Calculated properties

r²SCAN shifted to the HSE06 gap gives PrGa$_3$(BO$_3$)$_4$ (R32, No. 155) (remark: 4f levels left out) an onset of direct absorption at 1 per μm of 6.97 eV, a computed onset above band gap of 0.37 eV, an onset of direct absorption at 10 per μm of 7.67 eV, a direct absorption at 589 nm of 0.00 per μm and an efficiency of an ideal solar cell 0.5 μm thick by direct absorption of 0.0 %.
r²SCAN shifted to the HSE06 gap predicts that LiBeN (P21/c) has an onset of direct absorption at 1 per μm of 4.69 eV, a computed onset above band gap of 0.80 eV, an onset of direct absorption at 10 per μm of 5.26 eV, a direct absorption at 589 nm of 0.00 per μm and an efficiency of an ideal solar cell 0.5 μm thick by direct absorption of 0.0 %.
r²SCAN shifted to the HSE06 gap gives PbTaNbO$_6$ (P$\bar{3}$1c, No. 163) an onset of direct absorption at 1 per μm of 4.20 eV, a computed onset above band gap of 0.73 eV, an onset of direct absorption at 10 per μm of 4.62 eV, a direct absorption at 589 nm of 0.00 per μm and an efficiency of an ideal solar cell 0.5 μm thick by direct absorption of 0.0 %.
r²SCAN+rVV10 shifted to the HSE06 gap predicts that C24H26N4O14 (P-1) has an onset of direct absorption at 1 per μm of 3.65 eV, a computed onset above band gap of 0.01 eV, an onset of direct absorption at 10 per μm of 4.33 eV, a direct absorption at 589 nm of 0.00 per μm and an efficiency of an ideal solar cell 0.5 μm thick by direct absorption of 0.7 %.
r²SCAN+U+rVV10 shifted to the HSE06 gap predicts that CsRbV2Cl8 (R-3) has an onset of direct absorption at 1 per μm of 3.62 eV, a computed onset above band gap of 0.03 eV, an onset of direct absorption at 10 per μm of 3.75 eV, a direct absorption at 589 nm of 0.00 per μm and an efficiency of an ideal solar cell 0.5 μm thick by direct absorption of 0.8 %.
r²SCAN shifted to the HSE06 gap predicts that Ag$_2$PdF$_4$ (P2$_1$/c, No. 14) has an onset of direct absorption at 1 per μm of 3.25 eV, a computed onset above band gap of 0.38 eV, an onset of direct absorption at 10 per μm of 3.95 eV, a direct absorption at 589 nm of 0.00 per μm and an efficiency of an ideal solar cell 0.5 μm thick by direct absorption of 2.4 %.
r²SCAN+U shifted to the HSE06 gap gives manganese orthosilicate (Mn$_2$SiO$_4$) (Pnma, No. 62) an onset of direct absorption at 1 per μm of 4.64 eV, a computed onset above band gap of 0.85 eV, an onset of direct absorption at 10 per μm of 5.99 eV, a direct absorption at 589 nm of 0.00 per μm and an efficiency of an ideal solar cell 0.5 μm thick by direct absorption of 0.0 %.
r²SCAN shifted to the HSE06 gap+SOC predicts that LiPb$_2$B$_5$O$_{10}$ (P2$_1$/m, No. 11) has an onset of direct absorption at 1 per μm of 4.87 eV, a computed onset above band gap of 0.41 eV, an onset of direct absorption at 10 per μm of 5.09 eV, a direct absorption at 589 nm of 0.00 per μm and an efficiency of an ideal solar cell 0.5 μm thick by direct absorption of 0.0 %.
r²SCAN+U+rVV10 shifted to the HSE06 gap gives MgFe$_2$Br$_8$ (C2/m, No. 12) an onset of direct absorption at 1 per μm of 2.91 eV, a computed onset above band gap of 0.09 eV, an onset of direct absorption at 10 per μm of 3.01 eV, a direct absorption at 589 nm of 0.00 per μm and an efficiency of an ideal solar cell 0.5 μm thick by direct absorption of 5.7 %.
r²SCAN+rVV10 shifted to the HSE06 gap gives Cs4CdCl6 (R-3c) an onset of direct absorption at 1 per μm of 5.61 eV, a computed onset above band gap of 0.16 eV, an onset of direct absorption at 10 per μm of 6.17 eV, a direct absorption at 589 nm of 0.00 per μm and an efficiency of an ideal solar cell 0.5 μm thick by direct absorption of 0.0 %.
r²SCAN shifted to the HSE06 gap predicts that NpTaO5 (C2/c) has an onset of direct absorption at 1 per μm of 3.49 eV, a computed onset above band gap of 0.15 eV, an onset of direct absorption at 10 per μm of 3.56 eV, a direct absorption at 589 nm of 0.00 per μm and an efficiency of an ideal solar cell 0.5 μm thick by direct absorption of 1.3 %.
r²SCAN shifted to the HSE06 gap gives NaBiWTeO$_8$ (I$\bar{4}$, No. 82) an onset of direct absorption at 1 per μm of 4.37 eV, a computed onset above band gap of 0.00 eV, an onset of direct absorption at 10 per μm of 4.43 eV, a direct absorption at 589 nm of 0.00 per μm and an efficiency of an ideal solar cell 0.5 μm thick by direct absorption of 0.0 %.
r²SCAN+U shifted to the HSE06 gap gives Ba$_4$SrMn$_2$O$_9$ (P321, No. 150) an onset of direct absorption at 1 per μm of 4.07 eV, a computed onset above band gap of 0.07 eV, an onset of direct absorption at 10 per μm of 4.20 eV, a direct absorption at 589 nm of 0.00 per μm and an efficiency of an ideal solar cell 0.5 μm thick by direct absorption of 0.0 %.
r²SCAN shifted to the HSE06 gap predicts that Li$_3$Sc(BO$_3$)$_2$ (P2$_1$/c, No. 14) has an onset of direct absorption at 1 per μm of 6.93 eV, a computed onset above band gap of 0.23 eV, an onset of direct absorption at 10 per μm of 7.17 eV, a direct absorption at 589 nm of 0.00 per μm and an efficiency of an ideal solar cell 0.5 μm thick by direct absorption of 0.0 %.
r²SCAN shifted to the HSE06 gap predicts that La$_2$BeGa$_2$O$_7$ (P$\bar{4}$2$_1$m, No. 113) has an onset of direct absorption at 1 per μm of 5.52 eV, a computed onset above band gap of 0.02 eV, an onset of direct absorption at 10 per μm of 6.18 eV, a direct absorption at 589 nm of 0.00 per μm and an efficiency of an ideal solar cell 0.5 μm thick by direct absorption of 0.0 %.
r²SCAN shifted to the HSE06 gap gives NaBa4Al2B8O18Br3 (P42nm) an onset of direct absorption at 1 per μm of 6.07 eV, a computed onset above band gap of 1.07 eV, an onset of direct absorption at 10 per μm of 7.06 eV, a direct absorption at 589 nm of 0.00 per μm and an efficiency of an ideal solar cell 0.5 μm thick by direct absorption of 0.0 %.